Calculated properties

Compound	Symmetry	System	Method	Result
Lu2TiO5	Pnma	-	r2SCAN meta-GGA	phonon contribution to the Helmholtz free energy (T = 50 K) 65 meV/atom; phonon contribution to the Helmholtz free energy (T = 100 K) 64 meV/atom; phonon contribution to the Helmholtz free energy (T = 200 K) 54 meV/atom; phonon contribution to the Helmholtz free energy (T = 298 K) 37 meV/atom; phonon contribution to the Helmholtz free energy (T = 600 K) -51 meV/atom; phonon contribution to the Helmholtz free energy (T = 1000 K) -223 meV/atom
tetragonal GeO2	-	Al(Ge)-Si(Ge) pair	HSE06 hybrid DFT	binding energy of the complex for (Al(Ge)–Si(Ge)) (q = 0) from Al(Ge) (q = 0) + Si(Ge) (q = 0) (positive = bound) 0.17 eV; binding energy of the complex for (Al(Ge)–Si(Ge)) (q = -1) from Al(Ge) (q = -1) + Si(Ge) (q = 0) (positive = bound) 0.00 eV